Simulation summary

[r²SCAN+D4] mercury(II) iodide (Pna21): density = 6.06 g/cm^3, formation energy ΔEcp relative to the most competing phases = 6 meV per atom [lab value: HgI2 (α, tetragonal, P42/nmc): density 6.4 g/cm³]
[DFT-r2SCAN] CaNi2Zn3 (P6/mmm): density = 6.37 g/cm^3, formation energy ΔEcp relative to the most competing phases = 19 meV per atom, cohesion energy = 2.93 eV per atom, DOS at EF = 0.46 per eV per atom
[DFT-r2SCAN] tetrarooseveltite (bismuth(III) arsenate): density = 7.61 g/cm^3, formation energy ΔEcp relative to the most competing phases = -136 meV per atom, cohesion energy = 4.18 eV per atom [lab value: density 7.64 g/cm³ (tetrarooseveltite, scheelite type, from X-ray cell)]
[DFT-r2SCAN] ZnNi2MgSb2 (I-42d): density = 7.07 g/cm^3, formation energy ΔEcp relative to the most competing phases = 4 meV per atom, cohesion energy = 3.27 eV per atom, DOS at EF = 0.43 per eV per atom
[DFT-r2SCAN] OsKSbO6 (Imma): density = 5.65 g/cm^3, formation energy ΔEcp relative to the most competing phases = 33 meV per atom, cohesion energy = 4.62 eV per atom, DOS at EF = 0.09 per eV per atom
[DFT-r2SCAN] Mn2MgCa2As2O2 (I4/mmm): density = 4.49 g/cm^3, formation energy ΔEcp relative to the most competing phases = 46 meV per atom, cohesion energy = 4.48 eV per atom
[DFT-r2SCAN] Pt2PrH2 (P6/mmm): density = 12.74 g/cm^3, formation energy ΔEcp relative to the most competing phases = 53 meV per atom, DOS at EF = 0.46 per eV per atom
[r²SCAN+U] FeNa2F4 (Pbam): density = 3.43 g/cm^3, formation energy ΔEcp relative to the most competing phases = -9 meV per atom
[DFT-r2SCAN] Mn3CrNa2P3 (C2/c): density = 3.71 g/cm^3, formation energy ΔEcp relative to the most competing phases = 34 meV per atom, cohesion energy = 3.43 eV per atom
[DFT-PBE] lanthanum phosphide (Cmcm): density = 5.39 g/cm^3, formation energy ΔEcp relative to the most competing phases = 189 meV per atom, cohesion energy = 5.26 eV per atom, DOS at EF = 0.07 per eV per atom [lab value: LaP (Fm-3m): cohesive energy 1050 kJ/mol (heats of formation); LaP (cubic, Fm-3m): density 5.18 g/cm³ (theoretical density)]
[DFT-r2SCAN] Zn2CuLi (Pmma): density = 6.39 g/cm^3, cohesion energy = 2.24 eV per atom, DOS at EF = 0.24 per eV per atom
[r²SCAN+rVV10] ThAl (Cmcm): density = 8.05 g/cm^3, formation energy ΔEcp relative to the most competing phases = 25 meV per atom, cohesion energy = 5.39 eV per atom, DOS at EF = 0.85 per eV per atom [lab value: density 8.111 g/cm³ (X-ray density)]
[DFT-r2SCAN] Pt7Gd2Cs (R-3m): density = 12.10 g/cm^3, cohesion energy = 5.59 eV per atom, DOS at EF = 0.61 per eV per atom
[r²SCAN+rVV10] RbYI3 (P63/m): density = 4.48 g/cm^3, formation energy ΔEcp relative to the most competing phases = 50 meV per atom, cohesion energy = 3.44 eV per atom, DOS at EF = 0.44 per eV per atom
[r²SCAN+U] manganic phosphate (I-4): density = 3.15 g/cm^3 [lab value: MnPO4 (purpurite, Pnma): density 3.4 g/cm³]
[r²SCAN+rVV10] 2H-MoSeS (P63mc): density = 5.95 g/cm^3, cohesion energy = 4.79 eV per atom